- SrBiPtO6 [P312]: DFT-r2SCAN bare plasma frequency ω_pl 1.29 eV, Fermi velocity v_F (rms) 1.49 ×10⁵ m/s, ρ_0 × λ 46.5 ×10⁻¹⁶ Ω m², minimum unscreened plasma frequency 0.88 eV, max. plasma freq. 1.46 eV, ρλ product along the best axis 38.1 ×10⁻¹⁶ Ω m²
- PtZr2Si2 [C2/m, monoclinic]: DFT-r2SCAN bare plasma frequency ω_pl 2.84 eV, Fermi velocity v_F (rms) 3.38 ×10⁵ m/s, ρ_0 × λ 22.6 ×10⁻¹⁶ Ω m², minimum unscreened plasma frequency 2.68 eV, max. plasma freq. 3.07 eV, ρλ product along the best axis 20.4 ×10⁻¹⁶ Ω m²
- AlMnZnS4 [Imma, orthorhombic]: DFT-r2SCAN bare plasma frequency ω_pl 1.77 eV, Fermi velocity v_F (rms) 3.07 ×10⁵ m/s, ρ_0 × λ 51.3 ×10⁻¹⁶ Ω m², minimum unscreened plasma frequency 1.55 eV, max. plasma freq. 1.88 eV, ρλ product along the best axis 45.2 ×10⁻¹⁶ Ω m²
- Zr2CuIn [I4/mmm]: DFT-r2SCAN bare plasma frequency ω_pl 2.63 eV, Fermi velocity v_F (rms) 2.50 ×10⁵ m/s, ρ_0 × λ 19.5 ×10⁻¹⁶ Ω m², minimum unscreened plasma frequency 2.52 eV, max. plasma freq. 2.84 eV, ρλ product along the best axis 16.2 ×10⁻¹⁶ Ω m²
- ZrPu3Rb4S8 [R-3m, rhombohedral]: r2SCAN+rVV10 bare plasma frequency ω_pl 0.76 eV, Fermi velocity v_F (rms) 1.02 ×10⁵ m/s, ρ_0 × λ 115 ×10⁻¹⁶ Ω m², minimum unscreened plasma frequency 0.50 eV, max. plasma freq. 0.86 eV, ρλ product along the best axis 89.1 ×10⁻¹⁶ Ω m²
- VWMo3 [Cmcm]: DFT-r2SCAN bare plasma frequency ω_pl 6.24 eV, Fermi velocity v_F (rms) 7.16 ×10⁵ m/s, ρ_0 × λ 9.94 ×10⁻¹⁶ Ω m², minimum unscreened plasma frequency 6.02 eV, max. plasma freq. 6.36 eV, ρλ product along the best axis 9.86 ×10⁻¹⁶ Ω m²
- V3FeCo4 [Amm2]: DFT-r2SCAN bare plasma frequency ω_pl 2.77 eV, Fermi velocity v_F (rms) 2.44 ×10⁵ m/s, ρ_0 × λ 17.4 ×10⁻¹⁶ Ω m², minimum unscreened plasma frequency 2.52 eV, max. plasma freq. 2.91 eV, ρλ product along the best axis 16.6 ×10⁻¹⁶ Ω m²
- Pb2P3O10 [Cm, monoclinic]: DFT-r2SCAN bare plasma frequency ω_pl 1.45 eV, Fermi velocity v_F (rms) 1.82 ×10⁵ m/s, ρ_0 × λ 44.1 ×10⁻¹⁶ Ω m², minimum unscreened plasma frequency 1.07 eV, max. plasma freq. 1.88 eV, ρλ product along the best axis 26.9 ×10⁻¹⁶ Ω m²